{"compound": "MgRh2Ga", "space_group": "Fm-3m", "method": "r²SCAN", "formation energy from the elements [eV/atom]": -0.73}
{"compound": "CuO₂F", "space_group": "C222₁", "method": "WC", "density of states N(E) averaged over approximately EF ± 0.2 eV [states/eV per atom]": 0.188}
{"compound": "CaMn7O12", "space_group": "Im-3", "method": "r2SCAN+U", "imaginary part of the interband dielectric function at 0.5 eV": 7.7, "imaginary part of the interband dielectric function at 0.75 eV": 9.2, "imaginary part of the interband dielectric function at 1 eV": 7.8, "imaginary part of the interband dielectric function at 1.25 eV": 4.5, "imaginary part of the interband dielectric function at 1.5 eV": 2.6, "imaginary part of the interband dielectric function at 2 eV": 2.5}
{"compound": "CaAu8Bi3", "space_group": "R3m", "method": "r²SCAN", "imaginary part of the interband dielectric function at 3 eV": 17, "imaginary part of the interband dielectric function at 5 eV": 6.8}